Calculated properties

r²SCAN gives Li₂Ca₂P₆O₁₈·8H₂O [P1̄, #2] a convex hull distance ΔE_hull of 28 meV atom⁻¹, an atomisation energy per atom of 4.57 eV/atom and a crystallographic density Dx of 2.25 g cm⁻³.
PET-OMat-S (machine-learned potential) gives TaNbGa [I4mm, #107] a ΔHf of -0.2 eV/atom.
r²SCAN gives Zr₃AuAl₃ [Cmcm, #63] a shortest Au–Al distance of 2.49 Å, a shortest Al–Al distance of 2.52 Å and a shortest Zr–Al distance of 2.84 Å.
r²SCAN+U gives MnAuO₃ [P2₁/m, #11] a shear modulus of 41.8 GPa, a Young modulus of 108 GPa, a Poisson coefficient of 0.29, a crystallographic density Dx of 7.65 g cm⁻³, a bulk modulus of 75.9 GPa and a universal elastic anisotropy index of 5.4.